Within r2SCAN+rVV10, orthorhombic Na2MgI2Br2 (space group Cmmm, No. 65) is found to have a ⟨V_Bader⟩(Na) of 9.7 Å^3, a ⟨V_Bader⟩(Mg) of 6.4 Å^3, a ⟨V_Bader⟩(I) of 51.6 Å^3 and a ⟨V_Bader⟩(Br) of 41.7 Å^3. Within r2SCAN meta-GGA, tetragonal sodium phosphide NaP7 (space group I41/acd, No. 142) is found to have a ⟨V_Bader⟩(Na) of 10.9 Å^3 and a ⟨V_Bader⟩(P) of 24.8 Å^3. triclinic C6H13NO2 (space group P1, No. 1) was studied in r2SCAN+rVV10, where its ⟨V_Bader⟩(C) equals 7.6 Å^3, its ⟨V_Bader⟩(H) equals 5.8 Å^3, its ⟨V_Bader⟩(O) equals 15.7 Å^3 and its ⟨V_Bader⟩(N) equals 12.0 Å^3. Within r2SCAN meta-GGA, monoclinic Ca8Mg2Rh intermetallic (space group C2/m, No. 12) is found to have a ⟨V_Bader⟩(Ca) of 20.7 Å^3, a ⟨V_Bader⟩(Mg) of 71.0 Å^3 and a ⟨V_Bader⟩(Rh) of 64.8 Å^3. rhombohedral lead magnesium bromide Pb3MgBr8 (space group R-3m, No. 166) was studied in r2SCAN+rVV10, where its ⟨V_Bader⟩(Pb) equals 25.4 Å^3, its ⟨V_Bader⟩(Mg) equals 6.2 Å^3 and its ⟨V_Bader⟩(Br) equals 38.9 Å^3. trigonal HfNb3Co8 intermetallic (space group P3m1, No. 156) was studied in r2SCAN meta-GGA, where its ⟨V_Bader⟩(Hf) equals 13.1 Å^3, its ⟨V_Bader⟩(Nb) equals 14.5 Å^3 and its ⟨V_Bader⟩(Co) equals 12.7 Å^3. tetragonal CaSb2O4 (space group P42/mbc, No. 135) was studied in r2SCAN meta-GGA, where its ⟨V_Bader⟩(Ca) equals 11.2 Å^3, its ⟨V_Bader⟩(Sb) equals 26.9 Å^3 and its ⟨V_Bader⟩(O) equals 16.5 Å^3. Within r2SCAN+rVV10, rhombohedral SrCaNiZn intermetallic (space group R3m, No. 160) is found to have a ⟨V_Bader⟩(Sr) of 29.2 Å^3, a ⟨V_Bader⟩(Ca) of 30.0 Å^3, a ⟨V_Bader⟩(Ni) of 28.8 Å^3 and a ⟨V_Bader⟩(Zn) of 25.6 Å^3. Within r2SCAN+rVV10, tetragonal Ba4AsSe3 (space group I4/mmm, No. 139) is found to have a ⟨V_Bader⟩(Ba) of 28.8 Å^3, a ⟨V_Bader⟩(As) of 45.1 Å^3 and a ⟨V_Bader⟩(Se) of 43.5 Å^3. rhombohedral Sr3Pt7Zn2 intermetallic (space group R-3m, No. 166) was studied in r2SCAN meta-GGA, where its ⟨V_Bader⟩(Sr) equals 17.1 Å^3, its ⟨V_Bader⟩(Pt) equals 21.9 Å^3 and its ⟨V_Bader⟩(Zn) equals 12.1 Å^3. Within r2SCAN+rVV10, monoclinic Cs2ZrBr4F2 (space group C2/m, No. 12) is found to have a ⟨V_Bader⟩(Cs) of 37.2 Å^3, a ⟨V_Bader⟩(Zr) of 11.6 Å^3, a ⟨V_Bader⟩(Br) of 38.2 Å^3 and a ⟨V_Bader⟩(F) of 18.4 Å^3. triclinic C17H14N4OS (space group P-1, No. 2) was studied in r2SCAN+rVV10, where its ⟨V_Bader⟩(C) equals 9.6 Å^3, its ⟨V_Bader⟩(H) equals 6.2 Å^3, its ⟨V_Bader⟩(O) equals 19.1 Å^3, its ⟨V_Bader⟩(N) equals 13.4 Å^3 and its ⟨V_Bader⟩(S) equals 26.9 Å^3. NbW3 (space group P4/mmm) was studied in r2SCAN meta-GGA, where its ⟨V_Bader⟩(Nb) equals 13.5 Å^3 and its ⟨V_Bader⟩(W) equals 17.3 Å^3. Within r2SCAN meta-GGA, monoclinic V2Pd6Au intermetallic (space group C2/m, No. 12) is found to have a ⟨V_Bader⟩(V) of 10.2 Å^3, a ⟨V_Bader⟩(Pd) of 15.9 Å^3 and a ⟨V_Bader⟩(Au) of 18.3 Å^3. Within r2SCAN+U, monoclinic lithium iron gallium oxide Li2FeGaO4 (space group P2/m, No. 10) is found to have a ⟨V_Bader⟩(Li) of 3.0 Å^3, a ⟨V_Bader⟩(Fe) of 7.4 Å^3, a ⟨V_Bader⟩(Ga) of 6.9 Å^3 and a ⟨V_Bader⟩(O) of 12.9 Å^3. Within r2SCAN meta-GGA, tetragonal BaMgAsF (space group P4/nmm, No. 129) is found to have a ⟨V_Bader⟩(Ba) of 25.9 Å^3, a ⟨V_Bader⟩(Mg) of 6.7 Å^3, a ⟨V_Bader⟩(As) of 44.9 Å^3 and a ⟨V_Bader⟩(F) of 15.4 Å^3. Y3Ge2S (space group Immm) was studied in r2SCAN meta-GGA, where its ⟨V_Bader⟩(Y) equals 16.0 Å^3, its ⟨V_Bader⟩(Ge) equals 33.8 Å^3 and its ⟨V_Bader⟩(S) equals 28.5 Å^3. Within r2SCAN meta-GGA, La3Ni3Cu (space group Cmcm) is found to have a ⟨V_Bader⟩(La) of 23.2 Å^3, a ⟨V_Bader⟩(Ni) of 18.5 Å^3 and a ⟨V_Bader⟩(Cu) of 18.0 Å^3. Within r2SCAN meta-GGA, AgGa8Al5 (space group I-4) is found to have a ⟨V_Bader⟩(Ag) of 21.3 Å^3, a ⟨V_Bader⟩(Ga) of 21.0 Å^3 and a ⟨V_Bader⟩(Al) of 13.3 Å^3. Within r2SCAN meta-GGA, trigonal strontium calcium palladium arsenide SrCaPd2As2 (space group P-3m1, No. 164) is found to have a ⟨V_Bader⟩(Sr) of 19.1 Å^3, a ⟨V_Bader⟩(Ca) of 14.0 Å^3, a ⟨V_Bader⟩(Pd) of 24.3 Å^3 and a ⟨V_Bader⟩(As) of 26.9 Å^3. Within r2SCAN+rVV10, orthorhombic AgIn3Bi2 intermetallic (space group Cmcm, No. 63) is found to have a ⟨V_Bader⟩(Ag) of 22.6 Å^3, a ⟨V_Bader⟩(In) of 25.8 Å^3 and a ⟨V_Bader⟩(Bi) of 31.3 Å^3. Within r2SCAN meta-GGA, Sc4Rh2PdGa (space group R-3m) is found to have a ⟨V_Bader⟩(Sc) of 10.7 Å^3, a ⟨V_Bader⟩(Rh) of 25.6 Å^3, a ⟨V_Bader⟩(Pd) of 23.4 Å^3 and a ⟨V_Bader⟩(Ga) of 22.2 Å^3. LaPt4In (space group F-43m) was studied in r2SCAN meta-GGA, where its ⟨V_Bader⟩(La) equals 18.9 Å^3, its ⟨V_Bader⟩(Pt) equals 19.2 Å^3 and its ⟨V_Bader⟩(In) equals 18.3 Å^3. tetragonal TiCu intermetallic (space group P4mm, No. 99) was studied in r2SCAN meta-GGA, where its ⟨V_Bader⟩(Ti) equals 12.2 Å^3 and its ⟨V_Bader⟩(Cu) equals 15.9 Å^3. Within r2SCAN+U+rVV10, trigonal sodium thallium manganese bromide NaTl3Mn2Br9 (space group P-3m1, No. 164) is found to have a ⟨V_Bader⟩(Na) of 8.2 Å^3, a ⟨V_Bader⟩(Tl) of 33.8 Å^3, a ⟨V_Bader⟩(Mn) of 11.0 Å^3 and a ⟨V_Bader⟩(Br) of 34.6 Å^3. Within r2SCAN+rVV10, monoclinic sodium calcium neptunium selenide Na2CaNpSe4 (space group P2/m, No. 10) is found to have a ⟨V_Bader⟩(Na) of 9.6 Å^3, a ⟨V_Bader⟩(Ca) of 13.6 Å^3, a ⟨V_Bader⟩(Np) of 20.3 Å^3 and a ⟨V_Bader⟩(Se) of 38.1 Å^3. Ni2O(BO3) (space group Pnma) was studied in r2SCAN+U, where its ⟨V_Bader⟩(Ni) equals 8.2 Å^3, its ⟨V_Bader⟩(B) equals 1.5 Å^3 and its ⟨V_Bader⟩(O) equals 11.4 Å^3. rhombohedral Ca3Ni8Sn intermetallic (space group R3m, No. 160) was studied in r2SCAN meta-GGA, where its ⟨V_Bader⟩(Ca) equals 12.1 Å^3, its ⟨V_Bader⟩(Ni) equals 14.9 Å^3 and its ⟨V_Bader⟩(Sn) equals 19.8 Å^3. Within r2SCAN meta-GGA, YCrPaO6 (space group P312) is found to have a ⟨V_Bader⟩(Y) of 12.1 Å^3, a ⟨V_Bader⟩(Cr) of 6.9 Å^3, a ⟨V_Bader⟩(Pa) of 16.1 Å^3 and a ⟨V_Bader⟩(O) of 13.4 Å^3. Within r2SCAN meta-GGA, orthorhombic Ba6AgGa2 intermetallic (space group Immm, No. 71) is found to have a ⟨V_Bader⟩(Ba) of 40.0 Å^3, a ⟨V_Bader⟩(Ag) of 60.1 Å^3 and a ⟨V_Bader⟩(Ga) of 43.2 Å^3. tetragonal scandium magnesium niobium carbide Sc2MgNbC (space group P4/mmm, No. 123) was studied in r2SCAN meta-GGA, where its ⟨V_Bader⟩(Sc) equals 12.9 Å^3, its ⟨V_Bader⟩(Mg) equals 14.2 Å^3, its ⟨V_Bader⟩(Nb) equals 34.3 Å^3 and its ⟨V_Bader⟩(C) equals 16.5 Å^3. Within r2SCAN+rVV10, triclinic CuBrCl3 (space group P-1, No. 2) is found to have a ⟨V_Bader⟩(Cu) of 10.8 Å^3, a ⟨V_Bader⟩(Br) of 30.2 Å^3 and a ⟨V_Bader⟩(Cl) of 26.8 Å^3.